compound, symmetry, method, result
BiHfZn, "P4/nmm, no. 129", vdW-DF2, unit cell volume 151.5 Å³; number of atoms in the cell 6; volume per atom 25.24 Å³
AuY6Se3S2, "C2/m, no. 12", DFT-r2SCAN, unit cell volume (24 atoms) 564.2 Å³
Sn3N4, "I-43d, no. 220", TPSS, unit cell volume (28 atoms) 414.5 Å³
Ru3As2, "P-3m1, no. 164", DFT-PBEsol, unit cell volume (5 atoms) 74.90 Å³
Be2Hf3C4, "C2/c, no. 15", DFT-r2SCAN, unit cell volume 396.7 Å³; number of atoms in the cell 36
Ca4H6BrCl, C2/m, DFT-r2SCAN, unit cell volume 349.4 Å³; number of atoms in the cell 24
NbZr2HfO8, "Pmm2, no. 25", PET-OMat-S (machine-learned potential), unit cell volume (Z = 1) 135.9 Å³; volume per atom 11.32 Å³
TaSi, "I41/amd, no. 141", optB86b-vdW, unit cell volume (8 atoms) 123.9 Å³